r2SCAN gives tetragonal La-Ni-Pt-Zn compound La2NiPt3Zn4 (space group P-4m2, No. 115) an energy above the ground-state hull of 55 meV per atom, a cohesive energy of 4.29 eV atom⁻¹, a N(EF) of 0.42 per eV per atom, a bare linear specific-heat coefficient γb of 10.0 mJ/(mol K²), a ρ of 10.49 g/cm3 and a formation energy per atom including spin-orbit coupling of -0.732 eV atom⁻¹.